Computed values

1. Ag2 Au1 Pd6 (Fmmm, orthorhombic): r2SCAN first-neighbor distance r(Pd–Pd) 2.77 Å, first-neighbor distance r(Ag–Ag) 2.78 Å, Ag–Au nearest-neighbor distance 2.80 Å
2. Sr2RhZn3Ga4 (P-4m2): r2SCAN Rh–Ga nearest-neighbor distance 2.51 Å, Zn–Ga nearest-neighbor distance 2.51 Å, Sr–Zn nearest-neighbor distance 3.30 Å
3. V3Co2Ga2 (R-3m): r2SCAN V–Co nearest-neighbor distance 2.40 Å, Co–Ga nearest-neighbor distance 2.46 Å
4. Al1 Ba1 Zn2 (Cmcm, orthorhombic): r2SCAN Zn–Al nearest-neighbor distance 2.56 Å, Ba–Al nearest-neighbor distance 3.51 Å
5. Ta3W (Pm-3n): r2SCAN first-neighbor distance r(Ta–Ta) 2.61 Å, Ta–W nearest-neighbor distance 2.92 Å
6. Sb1 Se3 Ti1 (Pnma, orthorhombic): r2SCAN+rVV10 Ti–Se nearest-neighbor distance 2.51 Å, Sb–Se nearest-neighbor distance 2.65 Å
7. Cl8 Sc5 (C2/m, monoclinic): r2SCAN+rVV10 Sc–Cl nearest-neighbor distance 2.46 Å
8. Ga5 Ru6 Sc1 (Immm, orthorhombic): r2SCAN Ru–Ga nearest-neighbor distance 2.57 Å, Sc–Ru nearest-neighbor distance 2.69 Å
9. Li3PaBr2Cl6 (C2/m): r2SCAN+rVV10 Li–Br nearest-neighbor distance 2.54 Å, Pa–Cl nearest-neighbor distance 2.55 Å
10. F5 Ge4 O29 Y14 (P1, triclinic): r2SCAN Ge–O nearest-neighbor distance 1.75 Å, Y–F nearest-neighbor distance 2.16 Å, Y–O nearest-neighbor distance 2.20 Å
11. Fe5Pd2Pt5 (C2/m): r2SCAN Fe–Pt nearest-neighbor distance 2.57 Å, Fe–Pd nearest-neighbor distance 2.63 Å
12. CmVO₄ (I4₁/amd, tetragonal): r2SCAN V–O nearest-neighbor distance 1.71 Å, Cm–O nearest-neighbor distance 2.39 Å
13. Ag4 Al5 (Cm, monoclinic): r2SCAN Ag–Al nearest-neighbor distance 2.67 Å, first-neighbor distance r(Al–Al) 2.75 Å
14. As4 La3 Rh4 (Immm, orthorhombic): r2SCAN Rh–As nearest-neighbor distance 2.43 Å, La–As nearest-neighbor distance 3.17 Å, La–Rh nearest-neighbor distance 3.20 Å
15. CuAl3Se5 (P1): r2SCAN Al–Se nearest-neighbor distance 2.36 Å, Cu–Se nearest-neighbor distance 2.41 Å
16. PdSbTe3 (C2/m): r2SCAN+rVV10 Pd–Te nearest-neighbor distance 2.71 Å, Sb–Te nearest-neighbor distance 2.89 Å
17. Fe1 S8 V4 (P6₃/mmc, hexagonal): r2SCAN V–S nearest-neighbor distance 2.33 Å, Fe–S nearest-neighbor distance 2.43 Å
18. ordered Zr₀.₅Ti₀.₅Sb₀.₅P₀.₅ (P6̄m2, hexagonal): r2SCAN Ti–P nearest-neighbor distance 2.47 Å, Zr–P nearest-neighbor distance 2.60 Å, Ti–Sb nearest-neighbor distance 2.84 Å, Zr–Sb nearest-neighbor distance 2.94 Å
19. Mo1 O6 Pb1 Se1 (P1̄, triclinic): r2SCAN Mo–O nearest-neighbor distance 1.71 Å, Se–O nearest-neighbor distance 1.71 Å, Pb–O nearest-neighbor distance 2.43 Å
20. CaSi(PO4)2 (C2/m): r2SCAN P–O nearest-neighbor distance 1.50 Å, Si–O nearest-neighbor distance 1.72 Å, Ca–O nearest-neighbor distance 2.41 Å
21. Na3 O2 P1 S2 (Pbca, orthorhombic): r2SCAN P–O nearest-neighbor distance 1.53 Å, P–S nearest-neighbor distance 2.06 Å, Na–O nearest-neighbor distance 2.24 Å
22. W2Ni5Ir2 (P-1): r2SCAN W–Ni nearest-neighbor distance 2.50 Å, Ni–Ir nearest-neighbor distance 2.52 Å
23. CsCr(SO4)2 (P-3): r2SCAN+U S–O nearest-neighbor distance 1.45 Å, Cr–O nearest-neighbor distance 1.98 Å, Cs–O nearest-neighbor distance 3.09 Å
24. C₄H₄N₄Cl₂ (P2₁/c, monoclinic): r2SCAN+rVV10 H–N nearest-neighbor distance 1.01 Å, C–N nearest-neighbor distance 1.31 Å, C–Cl nearest-neighbor distance 1.74 Å